ScTa2C3 [Immm] by DFT-r2SCAN → resistivity times mean free path along worst axis 16.4 ×10⁻¹⁶ Ω m²
Sc6C2NS3 [C2/m] by DFT-r2SCAN → resistivity times mean free path along worst axis 30.3 ×10⁻¹⁶ Ω m²
CeCoSi [P4/nmm] by DFT-r2SCAN → resistivity times mean free path along worst axis 29.8 ×10⁻¹⁶ Ω m², spin polarisation of current -34 %
Sr2AgAu3Ge4 [P-4m2] by DFT-r2SCAN → resistivity times mean free path along worst axis 23.1 ×10⁻¹⁶ Ω m²